Simulation summary

We ran PBEsol on TiNbSi4 (space group F222) and found that its unit cell volume (Z = 4) is 338.3 Å³ and its volume per atom is 14.09 Å³. We ran r²SCAN on rhombohedral Tl3IO6 (space group R3, no. 146) and found that its unit cell volume (hexagonal axes, Z = 3) is 559.2 Å³. When B2 iron rhodium is calculated with r²SCAN, the unit cell volume is 26.76 Å³ and the number of atoms in the cell is 2. When YFe4Ge2 (space group Pnnm) is calculated with PBE, the unit cell volume (Z = 2) is 207.6 Å³. We ran r²SCAN on FeGaSi (space group Fddd) and found that its unit cell volume is 638.4 Å³, its number of atoms in the cell is 48 and its volume per atom is 13.30 Å³. We ran r²SCAN on orthorhombic Y3BO3N2 (space group Pmmm, no. 47) and found that its unit cell volume (9 atoms) is 149.0 Å³ and its volume per atom is 16.55 Å³. When trigonal GaPSiTe (space group P3m1, no. 156) is calculated with rev-vdW-DF2, the unit cell volume is 99.44 Å³ and the number of formula units Z is 1. We ran PBEsol on orthorhombic InAlSiS4 (space group I222, no. 23) and found that its unit cell volume is 340.2 Å³ and its number of atoms in the cell is 14. We ran PBEsol on TiNbNi2Al4 (space group Pmm2) and found that its unit cell volume is 113.9 Å³, its number of atoms in the cell is 8 and its volume per atom is 14.24 Å³. We ran MACE-MPA-0 (machine-learned potential) on TiSiO4 (space group Cmmm) and found that its unit cell volume is 111.1 Å³ and its number of atoms in the cell is 12. When Cu2PbGeS2Se2 (space group C2) is calculated with MACE-MPA-0 (machine-learned potential), the unit cell volume (Z = 2) is 364.0 Å³ and the volume per atom is 22.75 Å³. We ran r²SCAN+U on LiCrF6 (space group R-3) and found that its unit cell volume (hexagonal axes) is 278.2 Å³ and its number of formula units Z is 3.